m-ZrO₂, Cl on the O site complexed with Si on the Zr site by HSE06 (remark: the host may rearrange around Cl_O–Si_Zr(+3)) => metastable E_CBM - E(4+/3+) 5.02 eV, metastable E(3+/2+) - E_VBM 0.58 eV, metastable E_CBM - E(3+/2+) 4.63 eV